Simulation summary

SrHfV2O8 (space group C2/m); r2SCAN meta-GGA; magnetic moment 0.00 μB/formula unit
Zr4Co3NiGe4 (space group I-42m); mBEEF (remark: doubtful; another spin order may be lower); magnetic moment 1.4 μB/formula unit
SrBeF4 (space group Pnma); r2SCAN meta-GGA; magnetic moment 0.00 μB/formula unit
NaY2FeO6 (space group P21/c); DFT (PBE); magnetic moment 0.00 μB/formula unit
Be2GeSiN4 (space group I-4); HSE06 hybrid DFT; magnetic moment 0.00 μB/formula unit
LiTi9Ta4NS25 (space group P3); r2SCAN meta-GGA; magnetic moment 0.00 μB/formula unit
Ag16PbMg7O32 (space group I-4); r2SCAN meta-GGA; magnetic moment 0.00 μB/formula unit
Sr3SnOS4 (space group Pca21); r2SCAN meta-GGA; magnetic moment 0.00 μB/formula unit
LiAg2CuCl6 (space group P1); r2SCAN meta-GGA; magnetic moment 0.01 μB/formula unit
Fe8Co3Ni (space group C2/m); r2SCAN meta-GGA (remark: another spin order may be lower); magnetic moment 29.12 μB/formula unit
Ho2MgGe2 (space group P4/mbm); r2SCAN meta-GGA (remark: 4f moments left out); magnetic moment 0.00 μB/formula unit
NbB (space group I41/amd); r2SCAN meta-GGA; magnetic moment 0.00 μB/formula unit
Cs4Co3NiF12 (space group I4/mmm); r2SCAN meta-GGA (remark: another spin order may be lower); magnetic moment 1.0 μB/formula unit
CsSm5Te8 (space group C2/m); r2SCAN+rVV10 (remark: 4f moments left out); magnetic moment 0.00 μB/formula unit
zinc-blende CaTe; r2SCAN meta-GGA; magnetic moment 0.00 μB/formula unit
MnFe2S4 (space group C2); r2SCAN meta-GGA; magnetic moment 0.00 μB/formula unit
WOCl3 (space group Immm); r2SCAN+rVV10; magnetic moment 0.00 μB/formula unit
Sm2O2(CN2) (space group P-3m1); r2SCAN meta-GGA (remark: 4f moments left out); magnetic moment 0.00 μB/formula unit
Li2PtSi2 (space group R-3m); r2SCAN meta-GGA; magnetic moment 0.00 μB/formula unit
Ti3(CN2)N3 (space group Pmmm); r2SCAN meta-GGA; magnetic moment 0.00 μB/formula unit
Mg4Sb2O9 (space group P-3c1); HSE06 hybrid DFT; magnetic moment 0.00 μB/formula unit
MnRu2Co (space group Imm2); r2SCAN meta-GGA (remark: another spin order may be lower); magnetic moment 5.61 μB/formula unit
Fe2Ru9Cu (space group P4/mmm); mTASK (remark: doubtful; another spin order may be lower); magnetic moment 0.67 μB/formula unit
VMo2Se2Te4 (space group P3m1); HISS; magnetic moment 1.03 μB/formula unit